Calculated properties

With r²SCAN with HSE06's shift, we obtain for a-(Ta<sub>2</sub>O<sub>5</sub>)<sub>0.471</sub>(TiO<sub>2</sub>)<sub>0.529</sub> (remark: a learned potential made the glass) a calculated E_Tauc of 4.210 eV and an index of refraction at 633 nm of 2.220.
With r²SCAN with HSE06's shift, we obtain for amorphous Si83Ca17 oxynitride with 61% N (remark: a learned potential made the glass) a calculated E_Tauc of 4.654 eV and an index of refraction at 633 nm of 1.847.
Calculations on a-B0.31Si0.26Al0.24Ti0.19O1.725 with r²SCAN with HSE06's shift (remark: a learned potential made the glass) yield a calculated E_Tauc of 4.489 eV and an index of refraction at 633 nm of 1.652.
Calculations on a-B0.63Sr0.37O1.315 with r²SCAN with HSE06's shift (remark: a learned potential made the glass) yield a calculated E_Tauc of 6.405 eV and an index of refraction at 633 nm of 1.629.
Calculations on amorphous Si70B25Zr5 oxynitride with 55% N with r²SCAN with HSE06's shift (remark: a learned potential made the glass) yield a calculated E_Tauc of 4.123 eV and an index of refraction at 633 nm of 1.819.
With r²SCAN with HSE06's shift, we obtain for a-Al0.6Hf0.4OxNy (N/(N+O) = 0.3) (remark: a learned potential made the glass) a calculated E_Tauc of 4.362 eV and an index of refraction at 633 nm of 2.036.
Calculations on amorphous Si59Al41 oxide with r²SCAN with HSE06's shift (remark: a learned potential made the glass) yield a calculated E_Tauc of 6.467 eV and an index of refraction at 633 nm of 1.504.
Calculations on a-Al0.53Ca0.29Si0.18O1.445 with r²SCAN with HSE06's shift (remark: a learned potential made the glass) yield a calculated E_Tauc of 5.882 eV and an index of refraction at 633 nm of 1.648.